{"compound": "lutetium bromide", "space_group": "R-3, No. 148", "method": "r2SCAN+rVV10", "EFG tensor eigenvalue Vzz for Lu [×10²¹ V/m²]": 0.60, "EFG asymmetry (Lu)": 0.00, "magnitude of CQ(Lu) [MHz]": 50.2, "maximum lutetium nuclear quadrupole resonance (NQR) frequency [MHz]": 10.8, "EFG tensor eigenvalue Vzz for Br [×10²¹ V/m²]": -11.3, "EFG asymmetry (Br)": 0.19}
{"compound": "KAgZnCl5", "space_group": "C2/c, No. 15", "method": "r2SCAN+rVV10", "EFG tensor eigenvalue Vzz for Zn [×10²¹ V/m²]": -3.07, "EFG asymmetry (Zn)": 0.91, "magnitude of CQ(Zn) [MHz]": 9.06, "maximum zinc nuclear quadrupole resonance (NQR) frequency [MHz]": 2.43}
{"compound": "ordered NiRhGe0.5Si0.5", "space_group": "Pmc21, No. 26", "method": "r²SCAN", "EFG tensor eigenvalue Vzz for Ge [×10²¹ V/m²]": 3.03, "EFG asymmetry (Ge)": 0.09, "magnitude of CQ(Ge) [MHz]": 14.4, "maximum germanium nuclear quadrupole resonance (NQR) frequency [MHz]": 2.39, "EFG tensor eigenvalue Vzz for Si [×10²¹ V/m²]": 1.22, "EFG asymmetry (Si)": 0.55}
{"compound": "ordered Ba2NI0.2Br0.8", "space_group": "R-3m, No. 166", "method": "r2SCAN+rVV10", "EFG tensor eigenvalue Vzz for I [×10²¹ V/m²]": 14.8, "EFG asymmetry (I)": 0.00, "magnitude of CQ(I) [MHz]": 246, "maximum iodine nuclear quadrupole resonance (NQR) frequency [MHz]": 73.8}
{"compound": "HfTiMn", "space_group": "Imma, No. 74", "method": "r²SCAN", "EFG tensor eigenvalue Vzz for Hf [×10²¹ V/m²]": 4.73, "EFG asymmetry (Hf)": 0.50, "magnitude of CQ(Hf) [MHz]": 386, "maximum hafnium nuclear quadrupole resonance (NQR) frequency [MHz]": 80.5, "EFG tensor eigenvalue Vzz for Ti [×10²¹ V/m²]": 1.05, "EFG asymmetry (Ti)": 0.25}
{"compound": "YZnAl2", "space_group": "Cmcm, No. 63", "method": "r²SCAN", "EFG tensor eigenvalue Vzz for Y [×10²¹ V/m²]": -0.35, "EFG asymmetry (Y)": 0.25, "EFG tensor eigenvalue Vzz for Zn [×10²¹ V/m²]": 2.60, "EFG asymmetry (Zn)": 0.97, "magnitude of CQ(Zn) [MHz]": 7.68, "maximum zinc nuclear quadrupole resonance (NQR) frequency [MHz]": 2.04}
{"compound": "La3Ni4Cu2", "space_group": "C2/m, No. 12", "method": "r²SCAN", "EFG tensor eigenvalue Vzz for Cu [×10²¹ V/m²]": 7.03, "EFG asymmetry (Cu)": 0.50, "magnitude of CQ(Cu) [MHz]": 37.4, "maximum copper nuclear quadrupole resonance (NQR) frequency [MHz]": 19.4}
{"compound": "TbRhGe", "space_group": "Pnma, No. 62", "method": "r²SCAN", "EFG tensor eigenvalue Vzz for Rh [×10²¹ V/m²]": 5.05, "EFG asymmetry (Rh)": 0.42, "EFG tensor eigenvalue Vzz for Ge [×10²¹ V/m²]": 3.66, "EFG asymmetry (Ge)": 0.33, "magnitude of CQ(Ge) [MHz]": 17.3, "maximum germanium nuclear quadrupole resonance (NQR) frequency [MHz]": 2.86}